First-principles data

Compound, Space group, Method, Result
CrSi2, Fddd, rev-vdW-DF2, unit cell volume 284.1 Å³; number of atoms in the cell 24
TlGa3Al3Sb7, R3m, DFT (r2SCAN), unit cell volume (hexagonal axes) 1272 Å³; number of atoms in the cell 42